Simulation summary

Calculations on TaNi2Si2 [#139] with hybrid DFT (HSE06) yield a unit cell volume of 126.0 Å³ and a number of formula units Z of 2. With MS2, we obtain for Sr3Au8 [#71] a unit cell volume (Z = 2) of 510.0 Å³. With DFT (LDA), we obtain for LaAt3 [#63] a unit cell volume of 644.5 Å³ and a number of atoms in the cell of 16. With DFT (r2SCAN), we obtain for Cs2Cu7Nb3Te12 [#44] a unit cell volume (48 atoms) of 1497 Å³.